DFT results

DFT (r2SCAN) run on CaHf3N4 (P63/mmc), (10-10) surface finished: work function φ = 2.59 eV
r2SCAN+rVV10 with HSE06 band edges run on film of Ca (001) on MgO (001) finished: electron injection barrier = 2.17 eV
DFT (r2SCAN) run on Al2 Ba1 Mg1 Rh1 (P4/mmm, tetragonal) finished: magnetisation μ_0M = 0.071 T, DOS spin polarization at E_F = -26 %
r2SCAN+rVV10 run on amorphous C48B26N26 at 3.254 g/cm³ (remark: a learned potential made the glass; the glass is under strong stress) finished: pressure = 22.3 GPa
r2SCAN+rVV10 run on amorphous Si35.3Al4.4O26.5N33.8 (remark: a learned potential made the glass; this method failed its lab check; its conductivities tend to be low) finished: κ_AF(100 K) = 0.474 W m⁻¹ K⁻¹, κ_AF(150 K) = 0.748 W m⁻¹ K⁻¹, κ_AF(200 K) = 0.956 W m⁻¹ K⁻¹, κ_AF(250 K) = 1.11 W m⁻¹ K⁻¹, κ_AF(400 K) = 1.39 W m⁻¹ K⁻¹, κ_AF(500 K) = 1.49 W m⁻¹ K⁻¹
DFT-PBEsol run on Al8 In1 (I4/mmm, tetragonal), (001) face, film thickness 8.0 Å finished: work function φ = 4.27 eV
hybrid DFT (HSE06) run on Al1 S1 Se3 W1 (Amm2, orthorhombic) finished: E_form = -0.41 eV atom⁻¹
r2SCAN shifted to the HSE06 gap run on Ba2 Np1 O6 Zn1 (Fm-3m, cubic) finished: lowest photon energy with direct absorption coefficient α_dir ≥ 10 μm⁻¹ = 4.44 eV, coefficient of direct absorption for 589 nm light = 0.00 per μm, photovoltaic efficiency limit of a 0.5 μm film from direct optical transitions = 0.0 %